First-principles data

## beta-PtI2 (P21/c, monoclinic)
r2SCAN+D4 results
crystallographic density D_x: 7.48 g/cm^3
measured: density 7.65 g/cm³

## In2NaTe4 (I422, tetragonal)
r2SCAN+rVV10 results
ΔE_f: -0.5 eV atom⁻¹

## schreibersite (Fe3P)
r²SCAN results
crystallographic density D_x: 7.25 g/cm^3
energy above the convex hull of competing phases: -25 meV atom⁻¹
cohesive energy per atom: 4.61 eV atom⁻¹
Fermi-level density of states: 0.49 per eV per atom
measured: density 7.132 g/cm³ (X-ray)

## ordered BiTe0.5Se0.5 (P3m1, trigonal)
HSE results
remark: doubtful: the step to a band edge, which was taken from another method's bands, may not hold here
theoretical electronic band gap: 0.2 eV

## CaMgGa6B2 (P3m1)
r²SCAN results
crystallographic density D_x: 5.03 g/cm^3
energy above the convex hull of competing phases: 293 meV atom⁻¹
cohesive energy per atom: 3.33 eV atom⁻¹
Fermi-level density of states: 0.30 per eV per atom

## rock-salt ScSe (Fm-3m)
GGA-PBEsol results
remark: doubtful
λ_ep: 1.097
average distance an electron travels between collisions at 300 K: 2.033 nm

## NiKO2 (P4/nmm, tetragonal)
r2SCAN+U results
ΔE_f: -1.1 eV atom⁻¹

## GdLi3Cl6 (C2/m, monoclinic)
r2SCAN+rVV10 results
ΔE_f: -2.3 eV atom⁻¹

## Rb2Se3 (Cmc21), element: Se
r2SCAN, initial state alone results
site-averaged Se 3d5/2 BE (initial-state approximation): 53.08 eV
initial-state ΔE_B of Se 3d5/2 (max − min over sites): 1.49 eV

## BiSbSTe2, sheet
PBE+D3(BJ) results
a-axis lattice constant: 4.174 Å
avg. NN distance r_NN: 2.962 Å
out-of-plane distance between the outermost atoms: 6.964 Å

## Mo2NaS4 (R-3m, rhombohedral), wavelength: 633, thickness: 10
GGA-PBEsol results
lowest of the three principal plasma energies: 1.97 eV
E_p,mid/E_p,max of the three principal plasma energies: 1
optical reflectivity at a wavelength of 633 nm: 29 %
plasmonic figure of merit −ε′/ε″ at 633 nm: 0.00
color coordinate L*: 61
a* value: 2

## PtAg (P-3m1, trigonal)
GGA-PBE results
volume per atom: 16 A^3/atom

## 3R-WS2, atomically thin sheet, N = 2 layers
PET-OMAD-S+D3(BJ) (machine-learned potential) results
cleaving energy: 1.0 J m-2

## Cu2CaSi2 (I4/mmm, tetragonal)
GGA-PBEsol results
bulk modulus B: 102 GPa
measured: bulk modulus 93 GPa

## rock-salt NaBr (Fm-3m), -1% biaxial strain in the (110) plane
GGA-PBEsol results
orientationally averaged effective hole mass (harmonic average): 1.027 mₑ
E(ε) − E(0): 0.688 meV atom⁻¹
direction-averaged in-plane stress σ_ip (positive for tension): -0.418 GPa

## VCsCl3 (P63/mmc, hexagonal), transition: Néel
r2SCAN linear response results
Weiss temperature from linear-response exchange parameters: -387 K
spin-wave bandwidth (linear response): 92 meV
magnon velocity from linear response: 42.3 km/s